CaNiGa₂ (space group Cmcm, #63) / DFT-r2SCAN / magnetic moment: 0.00 μB/formula unit
CrCo2 (space group Cmcm) / DFT-r2SCAN / magnetic moment: 0.00 μB/formula unit
MnSb₄ (space group C2/m, #12) / DFT-PBE (remark: other calculations of this phase find no net moment) / magnetic moment: 2.56 μB/formula unit
SrSmFeO₄ (space group Aem2, #39) / r2SCAN+U (remark: 4f moments left out) / magnetic moment: 0.00 μB/formula unit
tetragonal CrB / DFT-PBE / magnetic moment: 0.00 μB/formula unit
Sr₂OTe (space group P4/nmm, #129) / DFT-HSE06 / magnetic moment: 0.00 μB/formula unit
Ca₄Fe₃CrO₁₀ (space group P2₁/c, #14) / r2SCAN+U / magnetic moment: 0.00 μB/formula unit
alpha-MnS / revPBE (remark: in its own antiferromagnetic order) / magnetic moment: 0.00 μB/formula unit
Ca₂CrO₃Br (space group P4/nmm, #129) / DFT (LDA) (remark: not the ground state) / magnetic moment: 3.00 μB/formula unit
MnTiVS4 (space group Cm) / DFT-r2SCAN / magnetic moment: 0.00 μB/formula unit
MoRhB (space group Pnma) / DFT-r2SCAN / magnetic moment: 0.00 μB/formula unit
OsRuFe₂P₄ (space group Pm, #6) / MS-B86bl / magnetic moment: 0.27 μB/formula unit
BaSnO₂ (space group Pbcm, #57) / r2SCANh / magnetic moment: 0.00 μB/formula unit
Ti(SO4)2 (space group Pnma) / DFT-r2SCAN / magnetic moment: 0.00 μB/formula unit
Th₃N₃Te₂ (space group I4/mmm, #139) / r2SCAN+rVV10 / magnetic moment: 0.00 μB/formula unit
GdMn₂GeC (space group Cmcm, #63) / PBE+U (remark: another spin order may be lower) / magnetic moment: 4.06 μB/formula unit
ZnGeN₂ (space group I4̄2d, #122) / r2SCAN+rVV10 / magnetic moment: 0.00 μB/formula unit
CsRbMnHgF₆ (space group F4̄3m, #216) / DFT-r2SCAN (remark: another spin order may be lower) / magnetic moment: 3.0 μB/formula unit
Cs₃Sb₂I₃Br₆ (space group P3m1, #156) / r2SCAN+rVV10 / magnetic moment: 0.00 μB/formula unit
TiCo₂Be (space group Fm3̄m, #225) / DFT-r2SCAN / magnetic moment: 0.00 μB/formula unit
Ba₂OSe (space group P4/nmm, #129) / r2SCAN+rVV10 / magnetic moment: 0.00 μB/formula unit
Sr₂EuS₃ (space group P3̄m1, #164) / r2SCAN+rVV10 / magnetic moment: 7.00 μB/formula unit
Ba₂CoTeO₆ (space group Fm3̄m, #225) / r2SCAN+U / magnetic moment: 0.00 μB/formula unit
CaNi(TeO3)2 (space group C2/c) / r2SCAN+U (remark: the magnetic order is undecided) / magnetic moment: 0.00 μB/formula unit